## AlB2-type NbB₂ in P6/mmm, at 6 GPa
rev-vdW-DF2 results
DOS within ~0.2 eV of EF: 0.336 states/eV per atom
average Fermi velocity: 8.338 10⁵ m/s

## AuFeTe2 in P-3m1, (10-10) surface, 10.7 Å film
PW91 results
remark: doubtful
DOS within ~0.2 eV of EF: 1.030 states/eV per atom

## RhCu in Pmmn
DFT-PBE results
DOS within ~0.2 eV of EF: 1.307 states/eV per atom
average Fermi velocity: 2.430 10⁵ m/s

## Nb2Zr2CN in P4mm, on the lattice of Nb2W2CN
RPBE results
DOS within ~0.2 eV of EF: 0.712 states/eV per atom

## SnGe₅ in P3m1, at 3 GPa
DFT (LDA) results
DOS within ~0.2 eV of EF: 0.062 states/eV per atom

## MnFe₃ in Cmmm, (010) slab, 3.9 Å film
DFT (LDA) results
remark: doubtful
DOS within ~0.2 eV of EF: 1.195 states/eV per atom
spin polarization near EF: -6.64 %
maximum local spin moment: 2.365 μB

## rock-salt ZnSe
PBE+D3 results
remark: doubtful
DOS within ~0.2 eV of EF: 0.278 states/eV per atom

## L10 PdAu in P4/mmm
DFT (LDA) results
remark: doubtful
DOS within ~0.2 eV of EF: 0.685 states/eV per atom

## CaCu5-type YCu₅ in P6/mmm
DFT (LDA) results
DOS within ~0.2 eV of EF: 0.520 states/eV per atom

## L12 Pt₃Sc in Pm-3m
SCAN results
DOS within ~0.2 eV of EF: 0.599 states/eV per atom
average Fermi velocity: 4.293 10⁵ m/s

## AuGa₂ in Fm-3m
DFT-r2SCAN results
DOS within ~0.2 eV of EF: 0.291 states/eV per atom
average Fermi velocity: 11.58 10⁵ m/s
isotropic shear modulus μ (Hill approximation): 18.45 GPa
aggregate Young's modulus Y (VRH): 51.63 GPa
elastic stiffness coefficient c11: 99.94 GPa
elastic stiffness coefficient c12: 78.15 GPa

## LaZn in Pm-3m, on the lattice of YZn
DFT-r2SCAN results
DOS within ~0.2 eV of EF: 0.794 states/eV per atom
average Fermi velocity: 5.652 10⁵ m/s

## LiCu2 in P6/mmm
DFT-PBEsol results
DOS within ~0.2 eV of EF: 0.279 states/eV per atom
average Fermi velocity: 9.897 10⁵ m/s
isotropic shear modulus μ (Hill approximation): 22.98 GPa
aggregate Young's modulus Y (VRH): 63.48 GPa
elastic stiffness coefficient c11: 160.1 GPa
elastic stiffness coefficient c12: 79.41 GPa

## ω-Ti, at 12 GPa
DFT-PBE results
remark: doubtful: the average over energy may be far from the value at the Fermi level itself, and can even change the other way
DOS within ~0.2 eV of EF: 0.909 states/eV per atom

## HfNb₂C in P6₃/mmc
DFT (LDA) results
DOS within ~0.2 eV of EF: 0.952 states/eV per atom

## ZrF₂ in I4/mmm
DFT-r2SCAN results
DOS within ~0.2 eV of EF: 0.663 states/eV per atom
average Fermi velocity: 2.707 10⁵ m/s
free-carrier plasma energy averaged over all directions: 3.473 eV
in-plane Drude plasma frequency: 2.318 eV
c-axis Drude plasma frequency: 5.044 eV
direction-averaged ρλ: 12.66 10⁻¹⁶ Ω m²

## VRuSi in F-43m
DFT (LDA) results
DOS within ~0.2 eV of EF: 1.527 states/eV per atom
average Fermi velocity: 2.361 10⁵ m/s
isotropic shear modulus μ (Hill approximation): 40.12 GPa
aggregate Young's modulus Y (VRH): 113.1 GPa
elastic stiffness coefficient c11: 248.8 GPa
elastic stiffness coefficient c12: 187.9 GPa

## TaNbMo2 in P2/m
DFT-PBE results
DOS within ~0.2 eV of EF: 0.690 states/eV per atom
average Fermi velocity: 5.929 10⁵ m/s

## hexagonal ReB₂ in P6₃/mmc, +0.5% uniaxial strain along [0001]
DFT-r2SCAN results
DOS within ~0.2 eV of EF: 0.201 states/eV per atom
E_strained − E_unstrained: 0.727 meV/atom
uniaxial tensile stress (negative in compression): 5.220 GPa

## Re₂OsB₂ in P4/mbm
DFT (LDA) results
DOS within ~0.2 eV of EF: 0.583 states/eV per atom

## Ti2RuAl5 in P4/mmm
LAK results
DOS within ~0.2 eV of EF: 0.770 states/eV per atom

## rock-salt CdO
DFT-PBEsol results
remark: doubtful
DOS within ~0.2 eV of EF: 0.048 states/eV per atom

## ordered Hf₀.₅Ti₀.₅Si in P2₁/m
DFT-r2SCAN results
DOS within ~0.2 eV of EF: 0.234 states/eV per atom

## Pt in Fm-3m
DFT-r2SCAN results
DOS within ~0.2 eV of EF: 1.736 states/eV per atom
average Fermi velocity: 4.389 10⁵ m/s
isotropic shear modulus μ (Hill approximation): 48.55 GPa
aggregate Young's modulus Y (VRH): 137.5 GPa
elastic stiffness coefficient c11: 329.7 GPa
elastic stiffness coefficient c12: 245.2 GPa
observed: shear modulus 61 GPa (fcc), Young's modulus 168 GPa (293 K), C11 346.7 GPa (cubic, single crystal), C12 251 GPa (fcc)